Simulation summary

According to r²SCAN, Cs2KMn(CN)6 (P21/c) has a stiffness coefficient c46 of -0.6 GPa.

At the r²SCAN level, TiIr6Zn5 (Cmmm) shows a R(450 nm) of 51 %, a R(550 nm) of 47 %, a R(633 nm) of 45 % and a R(650 nm) of 45 %.

According to r²SCAN, a η-carbide-type Ti4Cu2O(110) slab (top layer Ti3Cu2O, then Cu) has a WF of 3.72 eV.

According to HSEsol, Mg24In2Te13Se13 (R3) has a computed Eg of 1.53 eV.

According to r2SCAN+rVV10, Rb4Ag3Cl10 (I4/mmm) has an absorption cross section per unit volume of a small sphere in water from 400 to 700 nm of 11 μm²/μm³ and an absorption cross section per unit volume of a small sphere in water from 700 to 1350 nm of 40 μm²/μm³.

According to r²SCAN, corundum-type diindium trioxide (R-3c) has a Wulff-averaged surface energy of 1.42 J/m^2, a percentage of total facet area from the dominant form in the equilibrium morphology of 42 %, a flatness of the Wulff construction of 1.06, an elongation of the equilibrium crystal habit of 1, a sphericity of the Wulff shape of 0.95 and a formation energy of a 5 nm nanoparticle of -1.688 eV atom⁻¹.

According to GGA-PBEsol, Rb2AgRhCl6 (P-3m1) has a ΔEf of -1.21 eV atom⁻¹.

According to r2SCAN with HSE06's shift, amorphous Zn60Sn23In17 oxide (remark: a learned potential made the glass) has a n at 633 nm of 2.102.